Calculated properties

Task: estimate the r²SCAN+U result for ScZrV<sub>2</sub>O<sub>6</sub> (#1).
Answer: absolute value of eQV_zz/h at the zirconium nucleus 18.1 MHz and highest-frequency Zr NQR line 5.36 MHz

Q: What does hybrid DFT (HSE06) give for LaScRh (P4/nmm)?
A: The mean atomic volume is 24.0 Å3/atom.